DFT results

Mg2BaSb2 (P-3m1) by DFT (LDA) -> electron effective mass 0.31 m_e
Ga2Au (Fm-3m), pressurized to 5 GPa by PBE+D3 -> density of states within about 0.2 eV of the Fermi level 0.280 states/eV per atom, mean Fermi velocity 11.51 10⁵ m/s
ThMn2Si4O12 (P4/nbm) by r2SCAN+U+rVV10 -> largest atomic moment 4.25 μB, magnetisation 0.00 T, lead of parallel spins over the best other order -2 meV per magnetic atom
Mn2Ca3O5 (C2/m) by r2SCAN+U -> magnetic moment 0.00 μB/atom
Sr2NiTeO6 (Fm-3m) by DFT (r2SCAN) -> largest atomic moment 1.64 μB, magnetisation 0.00 T, lead of parallel spins over the best other order -53 meV per magnetic atom
TiAlCN (R3m) by DFT-PBEsol -> lowest optical phonon at the zone centre (negative if imaginary) 148.8 cm⁻¹
GaSi3P (Pmn21) by a fit to the RPA's screening (on r2SCAN's bands) -> inverse range of the screening 1.22 Å⁻¹
Mo3Fe2N6 (P-31m) by DFT (r2SCAN) (remark: the magnetic order is undecided) -> lead of parallel spins over the best other order -39 meV per magnetic atom
Al7Pt3MoW (P312), biaxially strained by -4.5% in the (11-20) plane, cell otherwise fixed by PET-OMat-S (machine-learned potential) -> energy relative to the unstrained cell 81.16 meV/atom, mean in-plane stress, positive in tension -21.12 GPa
HfGeSn4N8 (Pm) by SCAN -> energy of mixing from GeSn2N4 and HfSn2N4 in the P21/m structure 23.00 meV/atom
AlB2-type NbB2 (P6/mmm), -1% biaxial strain in the (11-20) plane by CHGNet 0.3.0 (machine-learned potential) -> lowest optical phonon at the zone centre (negative if imaginary) 154.1 cm⁻¹
hexagonal tungsten monocarbide (P-6m2), pressurized to 5 GPa by DFT-PBEsol -> lowest optical phonon at the zone centre (negative if imaginary) 607.2 cm⁻¹, resistivity from phonons at 300 K (in the basal plane) 10.41 μΩ cm, resistivity from phonons at 300 K (along c) 10.57 μΩ cm, electron-phonon coupling constant λ 0.153, electrons' mean free path at 300 K 26.20 nm [experiment: WC (P-6m2) at ambient pressure: resistivity = 20 μΩ cm (298 K); WC (δ-WC, hexagonal, P-6m2) at ambient pressure: resistivity = 20 μΩ cm]
Sc15La17O48 (P-1) by DFT (r2SCAN) -> formation energy -3.80 eV/atom
TlLa3 (Pm-3m) by DFT (r2SCAN) (remark: the magnetic order is undecided) -> magnetic moment 0.27 μB/atom
FeSbSe (P21/c) by DFT (r2SCAN) (remark: without LO-TO splitting) -> highest zone-center phonon 322 cm-1
RbNa2Bi (P63/mmc) by r2SCAN+rVV10 -> volume 38.2 Å³/atom
orthorhombic Ruddlesden–Popper La-4310 (Cmce) by DFT (r2SCAN) (remark: the magnetic order is undecided) -> largest atomic moment 1.30 μB, magnetisation 0.23 T, size of the spin polarisation at Fermi level 100 %, lead of parallel spins over the best other order 0.0 meV per magnetic atom
RbRu2O5F (I-4m2) by DFT (r2SCAN) -> largest altermagnetic splitting 0.28 eV, mean altermagnetic splitting 0.055 eV, lead of the best altermagnetic order over the best other 24.0 meV per magnetic atom
defect chalcopyrite ZnGa2Se4 (I-4) by DFT-PBEsol (remark: doubtful) -> density 5.251 g/cm³, mean distance to the nearest neighbour 2.427 Å [experiment: density = 5.1 g/cm³]
AsPSeTe2 (R3m) by r2SCAN+rVV10 -> hole mass (harmonic mean over directions) 0.242 m_e
V2MoB6 (R-3m) by DFT-PBE -> theoretical band gap 0.00 eV
KLiMoO4 (potassium lithium molybdate) (P63) by DFT (r2SCAN) -> volume 17.2 Å³/atom
OsLa4Br4 (C2/c), temperature: 300 by Boltzmann equation in PET-MAD, on a structure that the potential relaxed and DFT didn't -> share of the lattice thermal conductivity that is tunnelling between modes at 300 K by the Boltzmann equation in a learned potential 25 %, share of the heat-carrying phonons' scattering that is by four-phonon collisions at 300 K by the Boltzmann equation in a learned potential 5 %, free path beyond which half of the heat is carried at 300 K by the Boltzmann equation in a learned potential 12.4 nm
K2ClBr (P4/mmm), pressurized to 1.5 GPa by DFT-PBE -> static dielectric constant 5.0